Calculated properties

Ni₂VSi (No. 26) by MACE-MPA-0 (machine-learned potential) (remark: doubtful: it relaxed to a cell whose proportions differ from the given one's by over 8%) => cell volume V 91.69 Å³, number of atoms in the cell 8
BaThO₃ (No. 62) by DFT-r2SCAN => cell volume V 365.6 Å³, number of formula units Z 4
ordered Pd₂Si₀.₅Ge₀.₅ (No. 187) by RPBE => cell volume V 91.42 Å³, number of atoms in the cell 6
inverse spinel NiCo₂O₄ (No. 74) by PBE+U => cell volume V 277.2 Å³, number of formula units Z 4